r²SCAN+rVV10 predicts that beta-TcCl₃ has a hole density of states mass of 11 m_e, an effective density of valence states at 300 K of 9e+20 per cm³ and a distance to the next valence band of its spin of 0.14 eV. r2SCAN gives SrAgSi₃ in I4mm, no. 107 (+1.2% equibiaxial strain in (110)) a strain normal to the (110) plane of -1.106 %. HSE06 predicts that a Hf–Ga defect pair (Hf_Si–Ga_Si) in α-quartz SiO₂ in P3₂21, no. 154 (remark: Ga_Si–Hf_Si(-1) is lower with its parts further apart) has a binding energy (positive if they attract) (Ga_Si(-1) + Hf_Si(0) → Ga_Si–Hf_Si(-1)) of -0.17 eV. HSE06 gives AgMgO₂ in Cmmm, no. 65 a theoretical band gap of 0.42 eV. PET-OMAD-S (machine-learned potential) predicts that V₅Pd in P4/mmm, no. 123 has a volume of 13.2 Å³/atom. r2SCAN predicts that TaPd₈Au₂ in C2/m, no. 12 has a permittivity at 633 nm (ε1) of -10 and a permittivity at 633 nm (ε2) of 29. r2SCAN predicts that Hf₃MoB₄ in Pm, no. 6 has a field gradient Vzz (Mo) of 2.31 ×10²¹ V/m², a field gradient's asymmetry (Mo) of 0.70, a quadrupole coupling size (Mo) of 1.23 MHz and a highest NQR line (Mo) of 0.342 MHz. HSE06 + SOC predicts that electrons in MgAuO2 in Cmmm has a Seebeck coefficient at 900 K (doping 1e+18 per cm³) of 150 μV/K, a Seebeck coefficient at 900 K (doping 1e+19 per cm³) of 128 μV/K, a Seebeck coefficient at 900 K (doping 1e+20 per cm³) of -170 μV/K and a Seebeck coefficient at 900 K (doping 1e+21 per cm³) of -216 μV/K. r2SCAN gives B₃N₂P in I-4m2, no. 119 (uniaxial strain ε = -1.6% along [110]) a theoretical band gap of 1.29 eV. GFN1-xTB (tight binding) gives InGa₂Al₂P₅ in I-4m2, no. 119 (-4.5% biaxial strain parallel to (001), zero out-of-plane strain) an energy relative to the unstrained cell of 50.90 meV/atom and a mean in-plane stress, positive in tension of -8.866 GPa. r2SCAN predicts that ScPd₂Sb in Fm-3m, no. 225 has a states at the Fermi level of 0.32 per eV per atom. r2SCAN gives Mg₂RhIn₃ in Pmma, no. 51 a formation energy of -0.34 eV/atom. PBEsol predicts that the (110) face of Mn₂As in F-43m, no. 216 (9.7 Å thick film) (remark: doubtful) has a surface energy of 1.89 J/m2. HSE06 gives In vacancy in amorphous InGaZnO4 (mean over sites) (remark: this method missed its lab check; a learned potential made the glass; often inside a band) a vertical level above valence band (charge -2 to -3) of 3.20 eV and a vertical level below conduction band (charge -2 to -3) of -0.51 eV. HSE06 gives Mg on Ti's site in rutile TiO2 in P42/mnm (remark: further charges may be stable) a transition level above valence band (0/-2) of 0.44 eV and a transition level below conduction band (0/-2) of 2.96 eV. r2SCAN predicts that a substitutional Li impurity at the Ag site (6-fold site) in Zr₃Ag₃S₈ in R-3m, no. 166 (1 out of 6) has a substitution energy of -2.29 eV.